We ran DFT (r2SCAN) on LiCaN [Pnma] and found that its pressure coefficient of the mean refractive index is -4.06 10⁻³ per GPa, its stress-optical constant C_max is 18.41 per TPa, its maximum acousto-optic figure of merit M2 for longitudinal waves is 4.95 10⁻¹⁵ s³/kg and its maximum Brillouin figure of merit n⁷p²/(ρv) is 612 10⁻⁹ m² s/kg.
When BeGeF4 [P21/m] is calculated with r2SCAN+rVV10, the lowest optical phonon frequency at Γ is 39 1/cm and the highest Γ-point phonon frequency including LO–TO splitting is 953 1/cm.